Calculated properties

CsCl-type AgGd [Pm-3m], 155Gd nuclear gamma resonance (NGR) spectrum by r²SCAN -> δ(Gd) relative to the SmPd3 source 0.18 mm/s, nuclear quadrupole coupling constant of gadolinium -1.20 mm/s, principal EFG component Vzz at the Gd site -2.72 ×10²¹ V/m², Gd-site field-gradient asymmetry parameter 0.00